formula, symmetry, case, functional, remark, result
Lu2O3, Ia-3, "Zr on Lu's site, site 8a at 0 0 0, in the growth that favours it most", r2SCAN with HSE06 band edges, further charges may be stable, formation energy with Fermi level at valence band top (charge +1) -4.16 eV; formation energy with Fermi level at valence band top (charge 0) 0.22 eV; formation energy with Fermi level at valence band top (charge -1) 5.93 eV
Pt1 S4 Sn1, C2/m, -, r2SCAN+D3(BJ), -, shear modulus (Hill average) 29.94 GPa; Young's modulus (Hill average) 73.89 GPa; Poisson's ratio (Hill average) 0.234
beta-MoB, -, -1.6% (001) biaxial strain, DFT (r2SCAN), -, lowest optical phonon at the zone centre (negative if imaginary) 221.3 cm⁻¹
Cu2ZnGeTe4, I-4, "V substituting for Ge, 1 in 4", r2SCAN+rVV10, "doubtful: the moment doesn't fit the electron count, so bands are partly filled on this k-mesh", net spin moment of the cell 1.908 μB; largest spin moment on one atom 2.082 μB
Ce1 O3 Rb2, C2/m, 300 K, DFT (r2SCAN), -, lattice thermal conductivity 1.3 W/(m K); isotopically pure lattice thermal conductivity 1.3 W/(m K); lattice thermal conductivity in 100 nm grains 1.2 W/(m K); lattice thermal diffusivity 0.66 mm²/s; isochoric heat capacity 1.94 MJ/(m³ K); heat capacity weighted anharmonic linewidth percent of frequency 5.7
Ag2 Fr2 Se4 Zr1, C222, -, r2SCAN+rVV10 shifted to the HSE06 gap, -, refractive index at long wavelengths 2.31; electronic permittivity 5.34; refractive index at 589 nm 2.47; birefringence at long wavelengths 0.058; birefringence at 589 nm 0.068; Abbe number 10
Ni2AgIn2, P4/mbm, -, DFT (r2SCAN), -, mean Bader charge (Ni) -0.36 e; mean Bader charge (Ag) -0.13 e; mean Bader charge (In) 0.43 e
Cu3 Sn4 Sr2 Zn1, P-4m2, -, DFT (r2SCAN), -, colour CIELAB (L*) 71; colour CIELAB (a*) 0.00; colour CIELAB (b*) -5; colour CIELAB (C*) 5
Se1 V1, P63/mmc, -, DFT (r2SCAN), -, mean linear thermal expansion (1000 K) 11.9 ppm/K
As2 Cu1 O2 Y2 Zn1, P-4m2, 600 K, DFT (r2SCAN), -, frequency below which heat is carried in 100 nm grains (50%) 120 cm-1; frequency below which heat is carried in 100 nm grains (90%) 477 cm-1
Y4Si2O7S3, I41/amd, "(101) surface, ending in half a plane of S over Si", DFT (r2SCAN), -, tensile surface stress averaged over directions 0.8 N/m
Nd3 Ni2 Sn7, Cmmm, "(010) surface plane, terminated by a half-occupied layer of NdSn, with 2 Sn beneath", DFT (r2SCAN), -, work function 2.7 eV
Y2RhIr3, R-3m, -, DFT (r2SCAN), -, shear modulus 85.5 GPa; Young's modulus 225 GPa; Poisson ratio 0.31; density 13.4 g/cm³; hydrostatic bulk modulus 202 GPa; universal anisotropy index 0.24
ZnInVCl6, C2, -, r2SCAN+U+rVV10, -, electron density of states mass 1.6 m_e; effective density of conduction states at 300 K 5e+19 per cm³; distance to the next conduction band of its spin 1.44 eV; distance to the conduction bottom of the other spin 1.32 eV; hole mass 0.88 m_e; hole density of states mass 0.80 m_e
Sc3Ru2Tl, P4/mmm, on the lattice of Sc3Ru2Al, hybrid DFT (HSE06), -, lowest optical phonon at the zone centre (negative if imaginary) 80.90 cm⁻¹
C15 TiFe2, Fd-3m, -, "PBEsol+DMFT at 600 K with a fixed double counting, paramagnetic", -, "paramagnet's gap by DMFT 0.0 eV; mass enhancement by DMFT 1.95; electronic heat capacity coefficient γ by DMFT, per formula unit 30.3 mJ/(mol K²); largest instantaneous local moment along one axis by DMFT 1.98 μB; paramagnet's largest lasting local moment along one axis by DMFT 0.82 μB"